Calculated properties

When Cu1 F1 Se2 (space group No. 20) is calculated with PBEsol, the cell volume (Z = 4) is 280.6 Å³ and the volume per atom is 17.53 Å³.